Simulation summary

V2HfMnO6 in P1, no. 1; DFT-HSE06; sizes of the largest moments within atomic spheres (Mn) 4.16 μB; sizes of the largest moments within atomic spheres (V) 1.54 μB
VMnK2F6 in Fm-3m, no. 225; DFT-HSE06; sizes of the largest moments within atomic spheres (Mn) 4.25 μB; sizes of the largest moments within atomic spheres (V) 2.25 μB
Ru4Mn2BaO11 in C2/c, no. 15; DFT-HSE06; sizes of the largest moments within atomic spheres (Mn) 3.85 μB; sizes of the largest moments within atomic spheres (Ru) 1.10 μB; sizes of the largest moments within atomic spheres (O) 0.14 μB
CeKRb2F6 in P21/c, no. 14; DFT-HSE06; sizes of the largest moments within atomic spheres (Ce) 0.93 μB
Ta3MoSe2S6 in Imm2; DFT-HSE06; sizes of the largest moments within atomic spheres (Ta) 0.37 μB; sizes of the largest moments within atomic spheres (Mo) 0.33 μB
Ag2F3 in R-3c, no. 167; DFT-HSE06; sizes of the largest moments within atomic spheres (Ag) 0.32 μB; sizes of the largest moments within atomic spheres (F) 0.13 μB
CoSrSbO5 in C2/c, no. 15; DFT-HSE06; sizes of the largest moments within atomic spheres (Co) 2.93 μB; sizes of the largest moments within atomic spheres (O) 0.18 μB
RbCuMnCl5 in C2/c; DFT-HSE06; sizes of the largest moments within atomic spheres (Mn) 4.41 μB; sizes of the largest moments within atomic spheres (Cu) 0.66 μB
KZnCrCl6 in P-31c; DFT-HSE06; sizes of the largest moments within atomic spheres (Cr) 2.77 μB
VU2Ba3O9 in P-3m1, no. 164; DFT-HSE06; sizes of the largest moments within atomic spheres (V) 2.13 μB; sizes of the largest moments within atomic spheres (U) 0.91 μB
MnEuKO3 in Cmcm, no. 63; DFT-HSE06; sizes of the largest moments within atomic spheres (Eu) 5.94 μB; sizes of the largest moments within atomic spheres (Mn) 3.78 μB
Li6CoF8 in Fm-3m; DFT-HSE06; sizes of the largest moments within atomic spheres (Co) 2.61 μB